{"compound": "trigonal ZrTe2 (0001) on top of monoclinic V2O5 (001)", "method": "r2SCAN+rVV10", "shortest interatomic distance across the interface [angstrom]": 3.07, "interfacial dipole energy [eV]": -2.22}
{"compound": "cubic Ti2C (100) on top of tetragonal Cu2HgSiTe4 (001)", "method": "r2SCAN+rVV10", "shortest interatomic distance across the interface [angstrom]": 2.71, "interfacial dipole energy [eV]": -0.785}
{"compound": "orthorhombic NiSi (001) on top of cubic PbS (110)", "method": "r2SCAN+rVV10", "shortest interatomic distance across the interface [angstrom]": 2.14}
{"compound": "fcc Cu (111) on top of orthorhombic Ca3GeO (121)", "method": "r2SCAN+rVV10", "shortest interatomic distance across the interface [angstrom]": 2.58, "interfacial dipole energy [eV]": 2.60}
{"compound": "P3221 SiO2(10-10) on Cmce KO(111)", "method": "r2SCAN+rVV10", "shortest interatomic distance across the interface [angstrom]": 2.55}
{"compound": "I-42d SiO2(110) on I41/amd TiO2(101)", "method": "r2SCAN+rVV10", "shortest interatomic distance across the interface [angstrom]": 1.64}
{"compound": "cubic LaPd3 (111) on top of tetragonal Ba2TiSi2O8 (100)", "method": "r2SCAN+rVV10", "shortest interatomic distance across the interface [angstrom]": 2.31, "interfacial dipole energy [eV]": 0.71}
{"compound": "orthorhombic Pd3S (001) on top of ε-GaSe (0001)", "method": "r2SCAN+rVV10", "shortest interatomic distance across the interface [angstrom]": 2.44}